Simulation summary

formula; space group; theory; remark; result
Mg2 O8 Pt3; R-3m; MACE-MPA-0 (machine-learned potential); -; "volume of the unit cell (hexagonal axes) 469.2 Å³; number of formula units Z 3; volume per atom 12.03 Å³"
Cu2 Mo1 O4; R-3; r2SCAN+U; -; "volume of the unit cell (hexagonal axes, Z = 18) 1841 Å³; volume per atom 14.61 Å³"
Al2 Ni3 Si3; P4/nmm; r2SCAN; -; volume of the unit cell (Z = 2) 207.0 Å³
As1 Ho1 Pt1; P63/mmc; r2SCAN; -; volume of the unit cell (Z = 4) 237.6 Å³
As1 Mn3 Te2; R-3m; r2SCAN; -; "volume of the unit cell (hexagonal axes) 394.9 Å³; number of atoms in the cell 18; volume per atom 21.94 Å³"
ZnCdHg3S2Te3; Pm; SOGGA; -; volume of the unit cell (20 atoms) 576.8 Å³
Cr1 Mo1; Pm-3m; WC; doubtful; "volume of the unit cell 26.69 Å³; number of formula units Z 1"
Er2Si2O7; C2/m; PBEsol; -; "volume of the unit cell (22 atoms) 281.8 Å³; volume per atom 12.81 Å³"
Ba5 N8 Re2; P-4; PBE; -; volume of the unit cell (Z = 1) 325.5 Å³
Al1 In1 N2; Cm; PET-OMAD-S (machine-learned potential); -; "volume of the unit cell 306.9 Å³; number of formula units Z 6"
Ga1 In3 S4; Cm; LDA; -; volume of the unit cell (16 atoms) 382.5 Å³
Mo3 N4 Nb1; P2/m; PET-MAD-S 1.6 (machine-learned potential); -; "volume of the unit cell 81.68 Å³; number of atoms in the cell 8; volume per atom 10.21 Å³"